DFT results

Task: estimate the r2SCAN+U result for orthorhombic Cu3SnF8 in #21.
Answer: free-carrier plasma frequency 0.49 eV, √⟨v_F²⟩ 0.66 ×10⁵ m/s, ρλ 163 ×10⁻¹⁶ Ω m², plasma frequency along the direction where it is lowest 0.13 eV, ħω_p (max) 0.68 eV and ρλ product along the best axis 93.9 ×10⁻¹⁶ Ω m²

Task: estimate the r2SCAN+rVV10 result for Rb2Sc2PaSe6 in C2/m.
Answer: splitting between the top valence band and the next same-spin band 1.71 eV and absolute VBM↑–VBM↓ separation 1.61 eV

When Nb3B4 (Immm) is measured, the linear thermal expansion coefficient is 9.9 10⁻⁶/K (300 to 1300 K).
Q: What does r2SCAN give for Nb3B4 in Immm?
A: The α_V/3 at 300 K is 5.3 ppm/K, the average linear thermal expansion coefficient between 300 and 1000 K is 6.8 ppm/K, the coefficient of thermal expansion at 300 K in the full quasiharmonic approximation is 5.4 ppm/K, the electronic contribution to the thermal expansion coefficient is 0.1 ppm/K, the Gruneisen constant at 300 K is 1.58 and the thermal pressure coefficient at 300 K is 4.4 MPa/K.

Q: What does r2SCAN give for monoclinic Na5GaGe2 in #11?
A: The density is 2.62 g/cm³, the signed distance to the hull of all other phases (positive above) is -32 meV/atom and the cohesive energy E_c is 2.20 eV per atom.

Q: What does r2SCAN+rVV10 give for orthorhombic C3H8ON2 in #18?
A: The ΔH_f is -0.35 eV per atom.

Q: What does r2SCAN+U give for monoclinic Tl3NpBr6 in #14?
A: The net spin moment is 0.40 μB/atom.

Task: estimate the r2SCAN result for Mg2IrAl in P63/mmc.
Answer: volume per atom 17.4 Å^3/atom

Task: estimate the r2SCAN+rVV10 result for a film of MoO2(101) (P4_2/mnm) on GeO2(10-10) (P3_121).
Answer: minimum interfacial distance 1.75 Å and interface dipole Δ -0.598 eV